DFT results

Calculations on rhombohedral SrPbO3 [R-3, no. 148] with HISS+SOC yield a unit-cell volume (hexagonal axes, 30 atoms) of 463.0 Å³.
With PET-MAD-S 1.6 (machine-learned potential), we obtain for Pt2SbN3 [P21] (remark: doubtful: it relaxed to a cell whose proportions differ from the given one's by over 8%) a unit-cell volume of 181.7 Å³, a number of formula units Z of 2 and a volume per atom of 15.14 Å³.